{"formula": "Mn3Ir", "sg": "P4/mmm", "xc": "DFT-r2SCAN", "nearest neighbours (Mn–Ir) [Å]": 2.68, "nearest neighbours (Mn–Mn) [Å]": 2.68}
{"formula": "Y7AgS5", "sg": "Cmcm", "xc": "DFT-r2SCAN", "nearest neighbours (Y–S) [Å]": 2.71, "nearest neighbours (Ag–Y) [Å]": 3.00}
{"formula": "Cu2GaSe2S", "sg": "Cc", "xc": "DFT-r2SCAN", "nearest neighbours (Cu–S) [Å]": 2.28, "nearest neighbours (Ga–S) [Å]": 2.33, "nearest neighbours (Cu–Se) [Å]": 2.37}
{"formula": "AuAl", "sg": "Pnma", "xc": "DFT-r2SCAN", "nearest neighbours (Au–Al) [Å]": 2.59}
{"formula": "KMgInCl4", "sg": "P2_1/m", "xc": "r²SCAN+rVV10", "nearest neighbours (Mg–Cl) [Å]": 2.31, "nearest neighbours (In–Cl) [Å]": 3.10, "nearest neighbours (K–Cl) [Å]": 3.11}
{"formula": "CaZnMn(AsO4)2(OH)·H2O", "sg": "P1", "xc": "r²SCAN+U", "nearest neighbours (H–O) [Å]": 1.00, "nearest neighbours (As–O) [Å]": 1.66, "nearest neighbours (Mn–O) [Å]": 1.90, "nearest neighbours (Zn–O) [Å]": 2.03, "nearest neighbours (Ca–O) [Å]": 2.39}
{"formula": "MnSiB", "sg": "P2_1/m", "xc": "DFT-r2SCAN", "nearest neighbours (B–B) [Å]": 1.80, "nearest neighbours (Si–B) [Å]": 2.08, "nearest neighbours (Mn–B) [Å]": 2.10}
{"formula": "FrTl5Br6", "sg": "C2/m", "xc": "r²SCAN+rVV10", "nearest neighbours (Tl–Br) [Å]": 3.21, "nearest neighbours (Fr–Br) [Å]": 3.52}
{"formula": "Ba2GeTeSe5", "sg": "Cmc2_1", "xc": "r²SCAN+rVV10", "nearest neighbours (Ge–Se) [Å]": 2.41, "nearest neighbours (Te–Se) [Å]": 2.58, "nearest neighbours (Ba–Se) [Å]": 3.28}
{"formula": "La2Ni4ZnGa3", "sg": "P-4m2", "xc": "DFT-r2SCAN", "nearest neighbours (Ni–Ga) [Å]": 2.41, "nearest neighbours (Ni–Zn) [Å]": 2.45, "nearest neighbours (La–Ni) [Å]": 3.17}
{"formula": "BaSr2Cd4", "sg": "Immm", "xc": "DFT-r2SCAN", "nearest neighbours (Cd–Cd) [Å]": 2.93, "nearest neighbours (Sr–Cd) [Å]": 3.42, "nearest neighbours (Ba–Cd) [Å]": 3.67}
{"formula": "C2H5CuINS", "sg": "P31c", "xc": "r²SCAN+rVV10", "nearest neighbours (N–H) [Å]": 1.02, "nearest neighbours (H–C) [Å]": 1.09, "nearest neighbours (N–C) [Å]": 1.31, "nearest neighbours (C–S) [Å]": 1.70, "nearest neighbours (Cu–S) [Å]": 2.23, "nearest neighbours (Cu–I) [Å]": 2.66}
{"formula": "RhCu2Au", "sg": "P4/mmm", "xc": "DFT-r2SCAN", "nearest neighbours (Rh–Cu) [Å]": 2.56, "nearest neighbours (Cu–Au) [Å]": 2.65}
{"formula": "BaIr", "sg": "P6_3/mmc", "xc": "r²SCAN+rVV10", "nearest neighbours (Ir–Ir) [Å]": 2.52, "nearest neighbours (Ba–Ir) [Å]": 3.30}
{"formula": "Na2ScNpS4", "sg": "P2/m", "xc": "DFT-r2SCAN", "nearest neighbours (Sc–S) [Å]": 2.63, "nearest neighbours (Np–S) [Å]": 2.78, "nearest neighbours (Na–S) [Å]": 2.85}
{"formula": "Y2ZrInO", "sg": "P4/mmm", "xc": "DFT-r2SCAN", "nearest neighbours (Zr–O) [Å]": 2.20, "nearest neighbours (Y–O) [Å]": 2.42, "nearest neighbours (Y–In) [Å]": 3.27}